r²SCAN+rVV10 run on C3H9AlCl2OSi [P2_1/c] finished: stiffness coefficient c46 = -0.2 GPa
r²SCAN run on Y2O2(CO3) [Cmcm] finished: stiffness coefficient c44 = 97.7 GPa, stiffness coefficient c55 = 58.0 GPa, stiffness coefficient c66 = 36.7 GPa
r²SCAN+rVV10 run on TlSmTe2 [R-3m] finished: stiffness coefficient c11 = 62.8 GPa, stiffness coefficient c12 = 16.8 GPa, stiffness coefficient c13 = 25.1 GPa, stiffness coefficient c33 = 55.8 GPa, stiffness coefficient c44 = 29.7 GPa, stiffness coefficient c14 = 13.0 GPa
r²SCAN run on Ti2Rh5Sn [Pbam] finished: stiffness coefficient c11 = 355 GPa, stiffness coefficient c12 = 120 GPa, stiffness coefficient c13 = 161 GPa, stiffness coefficient c22 = 364 GPa, stiffness coefficient c23 = 167 GPa, stiffness coefficient c33 = 325 GPa
r²SCAN run on Sc2Pd5Ga [Pbam] finished: stiffness coefficient c44 = 32.1 GPa, stiffness coefficient c55 = 29.4 GPa, stiffness coefficient c66 = 28.4 GPa
r²SCAN+rVV10 run on C4H6CdO2S4 [C2/c] finished: stiffness coefficient c44 = 8.1 GPa, stiffness coefficient c55 = 9.1 GPa, stiffness coefficient c66 = 13.3 GPa, stiffness coefficient c15 = -3.7 GPa, stiffness coefficient c25 = 3.4 GPa, stiffness coefficient c35 = -1.8 GPa
r²SCAN+rVV10 run on BaSrPdCu [R3m] finished: stiffness coefficient c11 = 56.5 GPa, stiffness coefficient c12 = 26.6 GPa, stiffness coefficient c13 = 8.9 GPa, stiffness coefficient c33 = 30.6 GPa, stiffness coefficient c44 = 4.2 GPa, stiffness coefficient c14 = 1.7 GPa
r²SCAN run on Rh3Cu [C2/m] finished: stiffness coefficient c11 = 444 GPa, stiffness coefficient c12 = 132 GPa, stiffness coefficient c13 = 161 GPa, stiffness coefficient c22 = 442 GPa, stiffness coefficient c23 = 177 GPa, stiffness coefficient c33 = 403 GPa
r²SCAN run on Pb2P2S6 [P2_1/c] finished: stiffness coefficient c46 = -0.9 GPa
r²SCAN run on Y3FeSe [P2_1/m] finished: stiffness coefficient c44 = 25.0 GPa, stiffness coefficient c55 = 28.2 GPa, stiffness coefficient c66 = 41.2 GPa, stiffness coefficient c15 = 20.7 GPa, stiffness coefficient c25 = -1.1 GPa, stiffness coefficient c35 = 2.3 GPa
r²SCAN+rVV10 run on Ba4TeSeS2 [P2/m] finished: stiffness coefficient c11 = 69.6 GPa, stiffness coefficient c12 = 22.5 GPa, stiffness coefficient c13 = 30.1 GPa, stiffness coefficient c22 = 70.0 GPa, stiffness coefficient c23 = 30.1 GPa, stiffness coefficient c33 = 61.7 GPa
r²SCAN+U run on V2MoF8 [C2/m] finished: stiffness coefficient c46 = 5.5 GPa
r²SCAN run on Pa2TeO8 [C2/m] finished: stiffness coefficient c11 = 342 GPa, stiffness coefficient c12 = 65.9 GPa, stiffness coefficient c13 = 122 GPa, stiffness coefficient c22 = 400 GPa, stiffness coefficient c23 = 96.2 GPa, stiffness coefficient c33 = 242 GPa
r²SCAN+rVV10 run on C10H24GaN3 [P-1] finished: stiffness coefficient c11 = 18.6 GPa, stiffness coefficient c12 = 6.5 GPa, stiffness coefficient c13 = 6.4 GPa, stiffness coefficient c22 = 24.6 GPa, stiffness coefficient c23 = 8.8 GPa, stiffness coefficient c33 = 15.9 GPa
r²SCAN run on Sc3PdSe [Cmcm] finished: stiffness coefficient c11 = 138 GPa, stiffness coefficient c12 = 63.7 GPa, stiffness coefficient c13 = 47.4 GPa, stiffness coefficient c22 = 108 GPa, stiffness coefficient c23 = 71.0 GPa, stiffness coefficient c33 = 135 GPa
r²SCAN+U run on Mg2Mn3O7 [P-1] finished: stiffness coefficient c11 = 231 GPa, stiffness coefficient c12 = 119 GPa, stiffness coefficient c13 = 83.5 GPa, stiffness coefficient c22 = 157 GPa, stiffness coefficient c23 = 152 GPa, stiffness coefficient c33 = 190 GPa
r²SCAN run on SmCoSi2 [Cmcm] finished: stiffness coefficient c11 = 200 GPa, stiffness coefficient c12 = 88.6 GPa, stiffness coefficient c13 = 67.2 GPa, stiffness coefficient c22 = 233 GPa, stiffness coefficient c23 = 101 GPa, stiffness coefficient c33 = 230 GPa
r²SCAN+rVV10 run on C4H14O6P2Sn [P21/c] finished: stiffness coefficient c44 = 10.2 GPa, stiffness coefficient c55 = 12.2 GPa, stiffness coefficient c66 = 11.3 GPa, stiffness coefficient c15 = 3.9 GPa, stiffness coefficient c25 = 1.8 GPa, stiffness coefficient c35 = 6.8 GPa
r²SCAN+rVV10 run on ScTaS4 [P2/m] finished: stiffness coefficient c11 = 143 GPa, stiffness coefficient c12 = 27.9 GPa, stiffness coefficient c13 = 9.2 GPa, stiffness coefficient c22 = 149 GPa, stiffness coefficient c23 = 8.1 GPa, stiffness coefficient c33 = 40.0 GPa
r²SCAN+rVV10 run on C8H9N3O2S2 [P-1] finished: stiffness coefficient c11 = 22.7 GPa, stiffness coefficient c12 = 8.2 GPa, stiffness coefficient c13 = 8.3 GPa, stiffness coefficient c22 = 27.8 GPa, stiffness coefficient c23 = 11.8 GPa, stiffness coefficient c33 = 31.7 GPa
r²SCAN run on Pd3Ag3Au2 [Pmmm] finished: stiffness coefficient c11 = 174 GPa, stiffness coefficient c12 = 118 GPa, stiffness coefficient c13 = 136 GPa, stiffness coefficient c22 = 175 GPa, stiffness coefficient c23 = 132 GPa, stiffness coefficient c33 = 169 GPa
r²SCAN+rVV10 run on (CH6N3)(BF4) [R3m] finished: stiffness coefficient c11 = 60.3 GPa, stiffness coefficient c12 = 37.7 GPa, stiffness coefficient c13 = 7.7 GPa, stiffness coefficient c33 = 18.8 GPa, stiffness coefficient c44 = 4.9 GPa, stiffness coefficient c14 = -3.6 GPa
r²SCAN run on TbAuIn [P-62m] finished: stiffness coefficient c11 = 155 GPa, stiffness coefficient c12 = 55.0 GPa, stiffness coefficient c13 = 83.1 GPa, stiffness coefficient c33 = 101 GPa, stiffness coefficient c44 = 62.3 GPa
r²SCAN+U run on Ca4NiCo3Si8O24 [P1] finished: stiffness coefficient c44 = 55.7 GPa, stiffness coefficient c55 = 67.1 GPa, stiffness coefficient c66 = 66.7 GPa, stiffness coefficient c14 = -7.4 GPa, stiffness coefficient c15 = -31.2 GPa, stiffness coefficient c16 = 32.9 GPa